First-principles data

## HfZr2TiN4 (Cccm)
DFT-PBEsol results
unit cell volume: 355.2 Å³
number of formula units Z: 4

## wurtzite-derived Zn2PN3
DFT-r2SCAN results
volume of the conventional unit cell (Z = 4): 250.6 Å³

## Ni5Ta3 (#123)
DFT-PBE results
unit cell volume: 109.0 Å³
number of formula units Z: 1

## Mg2HgO3 (P42/mmc)
DFT-PBEsol results
cell volume (12 atoms): 203.1 Å³

## In2CO (#156)
SevenNet-l3i5 (machine-learned potential) results
cell volume (Z = 1): 67.27 Å³

## rock-salt SiC (Fm-3m)
PET-OMAD-S (machine-learned potential) results
conventional cell volume (Z = 4): 65.78 Å³

## Al2BiLaO6 (#155)
CHGNet 0.3.0+D3(BJ) (machine-learned potential) results
volume of the conventional unit cell (hexagonal axes, Z = 3): 326.1 Å³

## LuC8 (#191)
r2SCAN+rVV10 results
conventional cell volume (9 atoms): 89.51 Å³